WC predicts that cubic Sc6Mg2CO in Fm-3m, cubic has a unit-cell volume of 734.2 Å³, a number of formula units Z of 4 and a volume per atom of 18.35 Å³.
DFT (r2SCAN) gives tetragonal SnPt5Hf in P4/mmm, tetragonal a conventional cell volume of 122.2 Å³, a number of atoms in the cell of 7 and a volume per atom of 17.46 Å³.
DFT-LDA gives trigonal YKS2 in P-3m1, trigonal a conventional cell volume (Z = 1) of 97.46 Å³.
DFT (PBEsol) predicts that tetragonal Sn2ZnSr2OS6 in P-421m, tetragonal has a volume of the conventional unit cell of 581.0 Å³ and a number of formula units Z of 2.
MACE-MPA-0 (machine-learned potential) predicts that CoNi3HfZrSi4 in P2 has a volume of the conventional unit cell (10 atoms) of 136.5 Å³.
DFT (r2SCAN) predicts that hexagonal Au5Rb in P6/mmm, hexagonal (remark: doubtful: the k-mesh, or the interpolation on it, may be too coarse) has a volume of the unit cell (6 atoms) of 132.8 Å³.
SevenNet-l3i5 (machine-learned potential) predicts that cubic AlTiGd2O6 in Fm-3m, cubic has a cell volume of 443.5 Å³ and a number of atoms in the cell of 40.
r2SCAN+rVV10 predicts that tetragonal Sn2RbF5 in I4/mmm, tetragonal has a cell volume V (Z = 2) of 273.0 Å³.